Calculated properties

When orthorhombic InGaSTe [Fmmm, orthorhombic] is calculated with PBEsol, the unit cell volume is 812.8 Å³, the number of formula units Z is 8 and the volume per atom is 25.40 Å³. When orthorhombic GaY5N6 [Amm2, orthorhombic] is calculated with r²SCAN, the unit cell volume (24 atoms) is 389.2 Å³. When tetragonal SrAg2GaSi [I4mm, tetragonal] is calculated with r²SCAN, the unit cell volume is 209.5 Å³, the number of atoms in the cell is 10 and the volume per atom is 20.95 Å³. We ran MACE-MPA-0 (machine-learned potential) on rhombohedral ordered Na0.5Li0.5BiO3 [R3, rhombohedral] and found that its unit cell volume (hexagonal axes, 30 atoms) is 391.7 Å³. We ran r²SCAN on trigonal CaMg5P4 [P-3m1, trigonal] and found that its conventional cell volume is 204.8 Å³ and its number of formula units Z is 1. We ran HSE06 on cubic MgTiPd2 [Fm-3m, cubic] and found that its volume of the conventional unit cell is 250.1 Å³ and its number of formula units Z is 4. When wurtzite boron phosphide [P63mc, hexagonal] is calculated with GFN1-xTB (tight binding), the cell volume is 47.93 Å³ and the number of atoms in the cell is 4. When orthorhombic Ga2AlP3 [Imm2, orthorhombic] is calculated with PBEsol, the cell volume V is 242.6 Å³, the number of atoms in the cell is 12 and the volume per atom is 20.22 Å³.